Computed values

crystal, symmetry, functional, result
Ni3PdSc4, "R-3m, No. 166", r2SCAN meta-GGA, "unit cell volume (hexagonal axes, Z = 3) 390.0 Å³"
Cd4BeSe5, I-4, r²SCAN+rVV10, cell volume V (20 atoms) 511.8 Å³; volume per atom 25.59 Å³
AuK4BrCl2, "P2/m, No. 10", r²SCAN+rVV10, volume of the unit cell 261.8 Å³; number of atoms in the cell 8
ThNI, P4/nmm, r²SCAN+rVV10, unit cell volume 157.4 Å³; number of formula units Z 2
HfPdGe, P21/m, r2SCAN meta-GGA, cell volume V (Z = 6) 301.9 Å³
Ni4W, "I4/m, No. 87", HISS, conventional cell volume 111.3 Å³; number of atoms in the cell 10; volume per atom 11.13 Å³
Ga2SeS, "P3m1, No. 156", MACE-MPA-0+D3(BJ) (machine-learned potential), unit-cell volume (16 atoms) 378.0 Å³; volume per atom 23.62 Å³
In3Ag6Nb2Ta, "Cmmm, No. 65", HSE06 hybrid DFT, cell volume (Z = 2) 446.1 Å³
SnTaTi2, "Fm-3m, No. 225", r2SCAN meta-GGA, volume of the conventional unit cell 283.1 Å³; number of atoms in the cell 16
Al4Ni3, "C2/m, No. 12", DFT (PBE), cell volume 202.6 Å³; number of atoms in the cell 14
Au2S, "Pn-3m, No. 224", MACE-MPA-0 (machine-learned potential), unit cell volume 150.8 Å³; number of atoms in the cell 6
B2NSb, P-6m2, rev-vdW-DF2, conventional cell volume (Z = 1) 62.29 Å³
Ag2SbS3, Imm2, r²SCAN+SOC, volume of the unit cell (Z = 2) 289.4 Å³
L12 PtAu3, Pm-3m, r2SCAN meta-GGA, cell volume 67.78 Å³; number of formula units Z 1
Pb2TiRuO6, P4/mmm, DFT-LDA, unit-cell volume 116.9 Å³; number of formula units Z 1; volume per atom 11.69 Å³
CdSiO3, "R32, No. 155", r2SCAN meta-GGA, "cell volume (hexagonal axes, 30 atoms) 306.7 Å³"
BaSnHf2O6, Amm2, MACE-MPA-0+D3(BJ) (machine-learned potential), unit cell volume (Z = 2) 291.2 Å³
SiH3F, Cmc21, optB86b-vdW, unit cell volume (20 atoms) 268.0 Å³; volume per atom 13.40 Å³
SnZnTeSe, P3m1, rev-vdW-DF2, unit cell volume 246.1 Å³; number of atoms in the cell 8; volume per atom 30.77 Å³
RbCsBr4, "C2/m, No. 12", SG4, unit cell volume 1055 Å³; number of formula units Z 4
CdSe, "P3_221, No. 154", r²SCAN+D3(BJ), unit cell volume (6 atoms) 145.6 Å³
Cs2MnF6, P-3m1, DFT-LDA, conventional cell volume 144.6 Å³; number of formula units Z 1
ZnGeAs2, Pna21, HISS, volume of the unit cell (16 atoms) 357.2 Å³
In3Cu4, "I4/mmm, No. 139", r2SCAN meta-GGA, cell volume V 229.6 Å³; number of atoms in the cell 14; volume per atom 16.40 Å³